rSCAN run on lanthanum bismuth titanium oxide LaBiTi2O6 in P4/mmm (remark: another spin order may be lower) finished: magnetic moment = 1.39 μB per formula unit
r2SCAN run on intermetallic V2AuSn in I4/mmm finished: total magnetic moment = 0.00 μB per formula unit
r2SCAN run on titanium antimonide Ti3Sb in Cmcm finished: total spin moment = 0.00 μB/formula unit
HSE06 run on Fe2WCSn in P4/mmm (remark: another spin order may be lower) finished: net moment per formula unit = 4.09 μB
r2SCAN run on NH4GeBO4 in Pna21 finished: magnetic moment per formula unit = 0.00 μB
r2SCAN run on Li2Rh in Fm-3m finished: magnetic moment = 0.00 μB per formula unit
r2SCAN run on intermetallic Sc2AgAl3 in P63/mmc finished: total spin moment per formula unit = 0.34 μB
r2SCAN run on LiIO4 in P2/c finished: magnetic moment per formula unit = 0.00 μB
r2SCAN run on intermetallic ZrNi3Au2 in R3m finished: net magnetic moment = 0.00 μB/formula unit
PBEsol run on cobalt silicide Co11Si5 in Pm-3m (remark: another spin order may be lower) finished: total magnetic moment = 11.01 μB per formula unit
PBEsol run on Ra2AcSbO6 in I4/m finished: total magnetic moment per formula unit = 0.00 μB
r2SCAN+rVV10 run on cesium indium antimonide CsIn2Sb2 in I4/mmm finished: magnetic moment = 0.00 μB/formula unit
r2SCAN+U+rVV10 run on Co2SbBr8 in C2/m finished: net magnetic moment per formula unit = 0.00 μB
HSE06 run on strontium silver antimonide SrAgSb in P63/mmc finished: magnetic moment = 0.00 μB per formula unit
r2SCAN run on intermetallic Ba2CuZn in Amm2 finished: total spin moment = 0.3 μB per formula unit
TASK run on MoBr2Cl2 in C2/m (remark: other calculations of this phase find no net moment) finished: magnetic moment = 1.00 μB/formula unit
PBE+U run on lutetium europium nickel carbide Lu2Eu2Ni2C5 in Pmm2 (remark: another spin order may be lower) finished: total magnetic moment = 13.98 μB/formula unit
PBE run on Rb4Te in Pm-3m finished: net moment = 0.00 μB per formula unit
r2SCAN+U run on Na3VSi4O11·H2O in P-1 finished: total spin moment per formula unit = 2.00 μB
r2SCAN+rVV10 run on tetradymite (Bi2Te2S) in R-3m finished: total spin moment per formula unit = 0.00 μB
r2SCAN run on PbCrBO4 in Pnma finished: magnetic moment = 0.00 μB per formula unit
r2SCAN+rVV10 run on OsGa2 in Fddd finished: magnetic moment = 0.00 μB/formula unit
r2SCAN run on intermetallic Zr5FeAl2 in I4/mcm finished: magnetic moment per formula unit = 0.07 μB
r2SCAN+D4 run on Cd2P2Se6 in R-3 finished: net magnetic moment per formula unit = 0.00 μB
r2SCAN+U run on Li2Fe2(PO4)(P2O7) in Amm2 finished: net moment = 0.00 μB/formula unit
PBEsol run on sodium chromium tin iodide Na2CrSnI6 in R3 (remark: another spin order may be lower) finished: magnetic moment = 4.0 μB/formula unit
r2SCAN+U run on MnOF2 in C2/c finished: net magnetic moment = 3.0 μB/formula unit
r2SCAN run on CuPS in Pnma finished: magnetic moment per formula unit = 0.00 μB
MS2 run on HfWTi2O8 in Cmm2 (remark: another spin order may be lower) finished: total spin moment = 2.01 μB per formula unit
r2SCAN run on LiZr2PTe2 in R-3m finished: magnetic moment per formula unit = 0.00 μB
rev-vdW-DF2 run on Bi4PoTe4Se in P2/m finished: net moment = 0.00 μB/formula unit
r2SCAN run on Mn2Ga6P in Cmm2 finished: magnetic moment per formula unit = 0.21 μB